Calculated properties

lanthanum yttrium neptunium nitride (La3Y2NpN6) (C2/m), 237Np Mössbauer effect by DFT-r2SCAN -> isomer shift against NpAl2 (Np) -11 mm/s